Calculated properties

At the DFT-r2SCAN level, ZrCu4Al (F-43m) shows a bulk modulus of 149 GPa.
According to r²SCAN+rVV10, C10H8I2N2O2Pb (C2/c, No. 15) has a bulk modulus of 13 GPa.
At the DFT-r2SCAN level, Gd2MgBe2Si2O10 (P21/c, No. 14) shows a bulk modulus of 161 GPa.
According to DFT-r2SCAN, LaHfCo6B4 (Pmmm, No. 47) has a bulk modulus of 217 GPa.
According to PET-OMat-S+D3(BJ) (machine-learned potential), Cd3InAlS6 (R3m) has a bulk modulus of 57 GPa.
According to r²SCAN+U, BiMnO(PO4) (P21/c) has a bulk modulus of 80 GPa.
According to DFT-r2SCAN, Fe8Co2Ge (C2/m, No. 12) has a bulk modulus of 169 GPa.
According to DFT-r2SCAN, Hf4InAlN2 (P-6m2, No. 187) has a bulk modulus of 161 GPa.
At the DFT-r2SCAN level, Hf5In3 (P4/mmm, No. 123) shows a bulk modulus of 101 GPa.
According to SevenNet-0 (machine-learned potential), Ba2LiO2F (R-3m, No. 166) has a bulk modulus of 46 GPa.
At the r²SCAN+U level, NaCu2O2 (Pnma, No. 62) shows a bulk modulus of 74 GPa.
At the DFT-r2SCAN level, GaAsO2 (P63/mmc, No. 194) shows a bulk modulus of 164 GPa.
At the DFT-r2SCAN level, MgZr2Ir9 (P4/mmm, No. 123) shows a bulk modulus of 277 GPa.
According to DFT-r2SCAN, CaRh2PdC (P4/mmm, No. 123) has a bulk modulus of 172 GPa.
At the PET-OMat-S (machine-learned potential) level, TiNiCoAl (F-43m, No. 216) shows a bulk modulus of 165 GPa.
According to PET-OMat-S (machine-learned potential), TiMoGe2Si2 (F222) has a bulk modulus of 159 GPa.